Calculated properties

r²SCAN+rVV10 gives HfFr$_2$S$_3$ [Cmcm] a ΔE$_{hull}$ of 0.0 meV per atom, a D$_{calc}$ of 5.86 g/cc and a DFT+SOC formation energy of -1.737 eV per atom. MACE-MPA-0 (machine-learned potential) predicts that CdMn3Se2Te2 [R3m] (remark: not the ground state) has a c$_{44}$ of 11.85 GPa, a ν$_{VRH}$ of 0.348, an aggregate compressional wave velocity V$_P$ of 3.495 km s⁻¹, a S-wave velocity of the polycrystalline material of 1.688 km s⁻¹ and a Θ$_D$ (elastic) of 180.8 K.